Calculated properties

PBEsol gives Ti4Ag9C3 [R-3m] a magnetic moment per atom of 0.00 Bohr magnetons per atom.